Calculated properties

## Li3Sr2NbN4 (space group Pnnm)
r2SCAN results
electron density-of-states effective mass: 1.4 m0
conduction-band effective DOS at 300 K: 4e+19 cm⁻³
gap to the next-higher conduction band: 0.00 eV
effective mass of holes: 2.0 m0
m*_DOS,h: 3.8 m0
hole effective density of states (Nv) at 300 K: 1.9e+20 cm⁻³

## RbNa2MnBr6 (space group P1)
r²SCAN+U+rVV10 results
electron density-of-states effective mass: 0.83 m0
conduction-band effective DOS at 300 K: 1.9e+19 cm⁻³
ΔE from CBM to opposite-spin CBM: 3.02 eV
effective mass of holes: 6.3 m0
m*_DOS,h: 4.1 m0
hole effective density of states (Nv) at 300 K: 2.1e+20 cm⁻³

## NiFePa2O8 (space group I-4)
r²SCAN+U results
electron density-of-states effective mass: 18 m0
conduction-band effective DOS at 300 K: 1.9e+21 cm⁻³
energy of the next same-spin conduction band above the lowest conduction band: 0.00 eV
ΔE from CBM to opposite-spin CBM: 1.17 eV
effective mass of holes: 1.2 m0
m*_DOS,h: 0.70 m0

## C28H24HgN2O2S2 (space group P-1)
r²SCAN+rVV10 results
electron density-of-states effective mass: 9.5 m0
conduction-band effective DOS at 300 K: 7.4e+20 cm⁻³
gap to the next-higher conduction band: 0.30 eV
effective mass of holes: 11 m0
m*_DOS,h: 9.5 m0
hole effective density of states (Nv) at 300 K: 7.4e+20 cm⁻³

## Fr2KEuBr6 (space group Fm-3m)
r²SCAN+rVV10 results
electron density-of-states effective mass: 2.4 m0
conduction-band effective DOS at 300 K: 9.4e+19 cm⁻³
energy of the next same-spin conduction band above the lowest conduction band: 4.60 eV
ΔE from CBM to opposite-spin CBM: 4.23 eV
effective mass of holes: 3.0 m0
m*_DOS,h: 2.6 m0

## C8H14ClN3O4S (space group P2_1)
r²SCAN+rVV10 results
electron density-of-states effective mass: 22 m0
conduction-band effective DOS at 300 K: 2.6e+21 cm⁻³
gap to the next-higher conduction band: 0.00 eV
effective mass of holes: 6.8 m0
m*_DOS,h: 9.1 m0
hole effective density of states (Nv) at 300 K: 6.9e+20 cm⁻³

## Cs2Li2CdCl6 (space group C2/m)
r²SCAN+rVV10 results
electron density-of-states effective mass: 0.53 m0
conduction-band effective DOS at 300 K: 9.7e+18 cm⁻³
gap to the next-higher conduction band: 1.61 eV
effective mass of holes: 1.9 m0
m*_DOS,h: 5.1 m0
hole effective density of states (Nv) at 300 K: 2.9e+20 cm⁻³

## C12H9F6N4P (space group P21)
r²SCAN+rVV10 results
electron density-of-states effective mass: 3.8 m0
conduction-band effective DOS at 300 K: 1.9e+20 cm⁻³
gap to the next-higher conduction band: 0.04 eV
effective mass of holes: 22 m0
m*_DOS,h: 12 m0
hole effective density of states (Nv) at 300 K: 1e+21 cm⁻³

## BaSrMgSb2 (space group Cmc2_1)
r²SCAN+rVV10 results
electron density-of-states effective mass: 0.41 m0
conduction-band effective DOS at 300 K: 6.6e+18 cm⁻³
gap to the next-higher conduction band: 1.16 eV
effective mass of holes: 0.46 m0
m*_DOS,h: 0.60 m0
hole effective density of states (Nv) at 300 K: 1.2e+19 cm⁻³

## C6H3ClF5N (space group P-1)
r²SCAN+rVV10 results
electron density-of-states effective mass: 0.74 m0
conduction-band effective DOS at 300 K: 1.6e+19 cm⁻³
gap to the next-higher conduction band: 0.68 eV
effective mass of holes: 8.3 m0
m*_DOS,h: 7.9 m0
hole effective density of states (Nv) at 300 K: 5.6e+20 cm⁻³

## ordered CsI0.2Br0.8 (space group I4/mmm)
r²SCAN+rVV10 results
electron density-of-states effective mass: 0.38 m0
conduction-band effective DOS at 300 K: 6e+18 cm⁻³
gap to the next-higher conduction band: 0.32 eV
effective mass of holes: 1.6 m0
m*_DOS,h: 3.8 m0
hole effective density of states (Nv) at 300 K: 1.8e+20 cm⁻³

## K4Na2BiAs (space group P-6m2)
r²SCAN+rVV10 results
electron density-of-states effective mass: 0.12 m0
conduction-band effective DOS at 300 K: 1.1e+18 cm⁻³
gap to the next-higher conduction band: 1.91 eV
effective mass of holes: 1.9 m0
m*_DOS,h: 3.7 m0
hole effective density of states (Nv) at 300 K: 1.8e+20 cm⁻³

## FrCuUTe3 (space group Cmcm)
r²SCAN+rVV10 results
electron density-of-states effective mass: 3.6 m0
conduction-band effective DOS at 300 K: 1.7e+20 cm⁻³
energy of the next same-spin conduction band above the lowest conduction band: 0.12 eV
effective mass of holes: 3.2 m0
m*_DOS,h: 5.0 m0
hole effective density of states (Nv) at 300 K: 2.8e+20 cm⁻³

## triclinic Ca5(AsO4)3F apatite
r2SCAN results
electron density-of-states effective mass: 0.50 m0
conduction-band effective DOS at 300 K: 8.9e+18 cm⁻³
gap to the next-higher conduction band: 1.43 eV
effective mass of holes: 22 m0
m*_DOS,h: 13 m0
hole effective density of states (Nv) at 300 K: 1.2e+21 cm⁻³

## CsNaFeO3 (space group Cmcm)
r²SCAN+U results
electron density-of-states effective mass: 12 m0
conduction-band effective DOS at 300 K: 1.1e+21 cm⁻³
energy of the next same-spin conduction band above the lowest conduction band: 0.00 eV
effective mass of holes: 6.1 m0
m*_DOS,h: 11 m0
hole effective density of states (Nv) at 300 K: 8.7e+20 cm⁻³

## Pb4Bi2S7 (space group R-3m)
r²SCAN+rVV10 results
electron density-of-states effective mass: 0.51 m0
conduction-band effective DOS at 300 K: 9.2e+18 cm⁻³
gap to the next-higher conduction band: 0.17 eV
effective mass of holes: 0.81 m0
m*_DOS,h: 1.2 m0
hole effective density of states (Nv) at 300 K: 3.5e+19 cm⁻³

## SrCaCuO2Cl2 (space group I4mm)
r2SCAN results
electron density-of-states effective mass: 2.6 m0
conduction-band effective DOS at 300 K: 1.1e+20 cm⁻³
energy of the next same-spin conduction band above the lowest conduction band: 3.67 eV
effective mass of holes: 0.58 m0
m*_DOS,h: 2.5 m0
hole effective density of states (Nv) at 300 K: 9.8e+19 cm⁻³

## RaPr2PdO5 (space group P4/mbm)
r2SCAN results
electron density-of-states effective mass: 9.0 m0
conduction-band effective DOS at 300 K: 6.8e+20 cm⁻³
gap to the next-higher conduction band: 0.00 eV
effective mass of holes: 4.3 m0
m*_DOS,h: 9.4 m0
hole effective density of states (Nv) at 300 K: 7.3e+20 cm⁻³

## KVO2(IO3)2·H2O (space group P2_12_12_1)
r2SCAN results
electron density-of-states effective mass: 21 m0
conduction-band effective DOS at 300 K: 2.4e+21 cm⁻³
gap to the next-higher conduction band: 0.00 eV
effective mass of holes: 12 m0
m*_DOS,h: 9.8 m0
hole effective density of states (Nv) at 300 K: 7.6e+20 cm⁻³

## K2NiS2 (space group Immm)
r2SCAN results
electron density-of-states effective mass: 4.1 m0
conduction-band effective DOS at 300 K: 2.1e+20 cm⁻³
gap to the next-higher conduction band: 2.47 eV
effective mass of holes: 2.7 m0
m*_DOS,h: 7.9 m0
hole effective density of states (Nv) at 300 K: 5.6e+20 cm⁻³

## Cs2CeHoSe4 (space group P-3m1)
r²SCAN+rVV10 results
electron density-of-states effective mass: 0.96 m0
conduction-band effective DOS at 300 K: 2.4e+19 cm⁻³
energy of the next same-spin conduction band above the lowest conduction band: 0.14 eV
ΔE from CBM to opposite-spin CBM: 0.09 eV
effective mass of holes: 36 m0
m*_DOS,h: 12 m0

## Tl2GeCl4F2 (space group C2/m)
r²SCAN+rVV10 results
electron density-of-states effective mass: 1.6 m0
conduction-band effective DOS at 300 K: 5.2e+19 cm⁻³
gap to the next-higher conduction band: 1.82 eV
effective mass of holes: 1.3 m0
m*_DOS,h: 5.0 m0
hole effective density of states (Nv) at 300 K: 2.8e+20 cm⁻³

## Ca4Ti4O11 (space group P1)
r²SCAN+U results
electron density-of-states effective mass: 1.8 m0
conduction-band effective DOS at 300 K: 5.9e+19 cm⁻³
energy of the next same-spin conduction band above the lowest conduction band: 0.20 eV
effective mass of holes: 9.6 m0
m*_DOS,h: 7.2 m0
hole effective density of states (Nv) at 300 K: 4.8e+20 cm⁻³

## GaSnCl3 (space group R-3)
r²SCAN+rVV10 results
electron density-of-states effective mass: 3.0 m0
conduction-band effective DOS at 300 K: 1.3e+20 cm⁻³
gap to the next-higher conduction band: 0.17 eV
effective mass of holes: 4.6 m0
m*_DOS,h: 3.9 m0
hole effective density of states (Nv) at 300 K: 2e+20 cm⁻³